DFT results

[PET-OMAD-S (machine-learned potential)] HfZr3O8 in C2/m: unit cell volume (24 atoms) = 257.9 Å³, volume per atom = 10.75 Å³
[SCAN+rVV10] TiMoTe4 in Pmmn: unit cell volume = 312.5 Å³, number of atoms in the cell = 12
[DFT (r2SCAN)] HfGeTe in P4/nmm: unit cell volume = 141.4 Å³, number of atoms in the cell = 6
[DFT (r2SCAN)] Mn2Ge in P6_3/mmc: unit cell volume (6 atoms) = 86.52 Å³, volume per atom = 14.42 Å³
[DFT (r2SCAN)] Pb2ZrTiO6 in P4mm: unit cell volume (10 atoms) = 137.9 Å³, volume per atom = 13.79 Å³
[DFT (r2SCAN)] Cu2CdGeS3Te in Cm: unit cell volume (Z = 2) = 348.4 Å³
[DFT (r2SCAN)] YCuIn in P-62m: unit cell volume (Z = 3) = 188.3 Å³
[DFT (LDA)] In2GaS4 in P3m1: unit cell volume (7 atoms) = 161.4 Å³
[DFT (PBEsol)] Zr4TeS3 in Pmm2: unit cell volume = 149.4 Å³, number of formula units Z = 1
[SevenNet-l3i5 (machine-learned potential)] rock salt CaSe: unit cell volume = 212.5 Å³, number of formula units Z = 4
[hybrid DFT (HSE06)] CoPt8 in I4/mmm (remark: doubtful): unit cell volume = 269.1 Å³, number of formula units Z = 2, volume per atom = 14.95 Å³
[DFT (r2SCAN)] Hf3Zr2N4 in C2/m: unit cell volume = 236.0 Å³, number of atoms in the cell = 18, volume per atom = 13.11 Å³
[DFT (r2SCAN)] CoNi2Cu2 in C2: unit cell volume (10 atoms) = 109.4 Å³
[DFT (PBEsol)] CuAgSb2O4 in Pmn21: unit cell volume (Z = 2) = 227.8 Å³
[PET-OMat-S (machine-learned potential)] Sr4Ag in I4/m: unit cell volume (10 atoms) = 450.9 Å³
[DFT (r2SCAN)] VMn5C2 in P21/m: unit cell volume (16 atoms) = 168.2 Å³
[HSE03] Sc2Pd2Pb in P4/mbm: unit cell volume (Z = 2) = 195.7 Å³
[rev-vdW-DF2] SeO2 in Cc (remark: doubtful: it relaxed to a cell whose proportions differ from the given one's by over 8%): unit cell volume (Z = 8) = 378.9 Å³
[DFT (PBEsol)] Pb2Zn2STe3 in C2/m: unit cell volume = 464.5 Å³, number of formula units Z = 2, volume per atom = 29.03 Å³
[DFT (r2SCAN)] ScHf4S8 in R-3m: unit cell volume (hexagonal axes, Z = 3) = 811.6 Å³
[PET-OMat-S (machine-learned potential)] Zr2PdAs3 in P-4m2: unit cell volume = 115.2 Å³, number of atoms in the cell = 6, volume per atom = 19.20 Å³
[r2SCAN-L] BaMgPd2Ag2 in P-3m1: unit cell volume = 139.2 Å³, number of formula units Z = 1
[Stillinger-Weber (force field)] ZnCdHg4S2Se4 in Cm: unit cell volume (24 atoms) = 625.7 Å³
[DFT (PBEsol)] AgInSn2 in P4/mmm: unit cell volume (Z = 1) = 94.28 Å³
[DFT (LDA)] SiGeC2 in P-4m2: unit cell volume = 43.38 Å³, number of formula units Z = 1
[DFT (PBE)] Sc6Co7Tl16 in I4/mmm: unit cell volume (Z = 2) = 1215 Å³
[EAM (force field)] TiAg4Cu5 in P3m1: unit cell volume = 150.3 Å³, number of formula units Z = 1, volume per atom = 15.03 Å³
[r2SCAN+rVV10] C2H13NO12Se2U in P-1: unit cell volume (62 atoms) = 630.5 Å³
[DFT (PBEsol)] TiPdGe in P-6m2: unit cell volume = 45.17 Å³, number of atoms in the cell = 3
[DFT (r2SCAN)] TiCuGa in P-6m2: unit cell volume = 43.11 Å³, number of atoms in the cell = 3
[DFT (r2SCAN)] ZnAl4ON4 in Cmc2_1: unit cell volume = 425.2 Å³, number of formula units Z = 4
[MACE-MPA-0 (machine-learned potential)] Ti3VNi4 in P4/mmm: unit cell volume = 106.2 Å³, number of atoms in the cell = 8, volume per atom = 13.28 Å³